[r2SCAN+rVV10] K5AuO2I2 [Pbam], at 300 K: median mean free path of heat carriers = 13 nm, κ-weighted median phonon speed = 1.8 km/s, median τ of heat-carrying phonons = 6.9 ps
[DFT-r2SCAN] MgS [R3m], at 600 K: median mean free path of heat carriers = 30 nm, κ-weighted median phonon speed = 3.3 km/s, median τ of heat-carrying phonons = 7.3 ps
[DFT-r2SCAN] AlCmO₃ [R3̄c, #167], 600 K: median mean free path of heat carriers = 1.4 nm, κ-weighted median phonon speed = 2.9 km/s, median τ of heat-carrying phonons = 0.42 ps
[DFT-r2SCAN] α-neodymium(III) sulfide, 600 K: median mean free path of heat carriers = 11 nm, κ-weighted median phonon speed = 2.4 km/s, median τ of heat-carrying phonons = 4.1 ps
[DFT-r2SCAN] Ca₅Si₂O₈(SO₄) (calcium sulfosilicate) [Pnma, #62], 300 K: median mean free path of heat carriers = 3.7 nm, κ-weighted median phonon speed = 2.3 km/s, median τ of heat-carrying phonons = 1.6 ps
[DFT-r2SCAN] trigonal potassium hexafluorogermanate, 300 K: median mean free path of heat carriers = 4.6 nm, κ-weighted median phonon speed = 2.1 km/s, median τ of heat-carrying phonons = 2.2 ps
[DFT-r2SCAN] Cu₂ZnF₈ [P2₁/c, #14], 300 K: median mean free path of heat carriers = 12 nm, κ-weighted median phonon speed = 2.1 km/s, median τ of heat-carrying phonons = 5.7 ps
[r2SCAN+rVV10] CuIn2AsTe2 [I-4m2], at 600 K: median mean free path of heat carriers = 58 nm, κ-weighted median phonon speed = 1.9 km/s, median τ of heat-carrying phonons = 28 ps
[DFT-r2SCAN] Ba₃MgGe₂ [Ibam, #72], 300 K: median mean free path of heat carriers = 30 nm, κ-weighted median phonon speed = 1.7 km/s, median τ of heat-carrying phonons = 17 ps
[DFT-r2SCAN] La₃GaO₆ [Cmc2₁, #36], 300 K: median mean free path of heat carriers = 44 nm, κ-weighted median phonon speed = 2.6 km/s, median τ of heat-carrying phonons = 13 ps
[r2SCAN+U] MgNiPt₂O₆ [Cmmm, #65], 300 K: median mean free path of heat carriers = 140 nm, κ-weighted median phonon speed = 3.4 km/s, median τ of heat-carrying phonons = 35 ps
[DFT-r2SCAN] ZrSe2 [P21/m], at 300 K: median mean free path of heat carriers = 32 nm, κ-weighted median phonon speed = 2.3 km/s, median τ of heat-carrying phonons = 13 ps
[r2SCAN+rVV10] Ga₄SnSb₂Te [I4̄2m, #121], 600 K: median mean free path of heat carriers = 90 nm, κ-weighted median phonon speed = 2.1 km/s, median τ of heat-carrying phonons = 46 ps
[DFT-r2SCAN] Al₂(Se₂O₅)(SeO₃)₂ [Pc, #7], 600 K: median mean free path of heat carriers = 29 nm, κ-weighted median phonon speed = 2.8 km/s, median τ of heat-carrying phonons = 8.0 ps
[DFT-r2SCAN] Sr2ZnO3 [C2/c], at 300 K: median mean free path of heat carriers = 17 nm, κ-weighted median phonon speed = 2.9 km/s, median τ of heat-carrying phonons = 5.4 ps
[r2SCAN+rVV10] Rb5Au3O2 [Pbam], at 300 K: median mean free path of heat carriers = 4.5 nm, κ-weighted median phonon speed = 1.1 km/s, median τ of heat-carrying phonons = 4.6 ps
[DFT-r2SCAN] Ca₅VN₅ [Pbcm, #57], 300 K: median mean free path of heat carriers = 34 nm, κ-weighted median phonon speed = 3.8 km/s, median τ of heat-carrying phonons = 7.1 ps
[DFT-r2SCAN] Zr₉Mo₄O₃ [P6₃/mmc, #194], 300 K: median mean free path of heat carriers = 68 nm, κ-weighted median phonon speed = 2.9 km/s, median τ of heat-carrying phonons = 21 ps
[DFT-r2SCAN] Sc₄SeS₅ [C2/m, #12], 300 K: median mean free path of heat carriers = 27 nm, κ-weighted median phonon speed = 2.6 km/s, median τ of heat-carrying phonons = 9.5 ps
[r2SCAN+rVV10] AgIn4AlSe8 [P-42m], at 600 K: median mean free path of heat carriers = 9.1 nm, κ-weighted median phonon speed = 1.4 km/s, median τ of heat-carrying phonons = 5.9 ps
[r2SCAN+rVV10] Mg₂Cd₃TeS₄ [I4̄m2, #119], 300 K: median mean free path of heat carriers = 22 nm, κ-weighted median phonon speed = 1.9 km/s, median τ of heat-carrying phonons = 15 ps
[DFT-r2SCAN] CaLa₂PtO₆ [P2₁/c, #14], 600 K: median mean free path of heat carriers = 14 nm, κ-weighted median phonon speed = 2.7 km/s, median τ of heat-carrying phonons = 4.5 ps
[DFT-r2SCAN] Ba₂PbO₃ [P1̄, #2], 300 K: median mean free path of heat carriers = 22 nm, κ-weighted median phonon speed = 1.6 km/s, median τ of heat-carrying phonons = 12 ps
[DFT-r2SCAN] inverse spinel magnesium indium oxide [Imma, #74], 600 K: median mean free path of heat carriers = 68 nm, κ-weighted median phonon speed = 3.3 km/s, median τ of heat-carrying phonons = 18 ps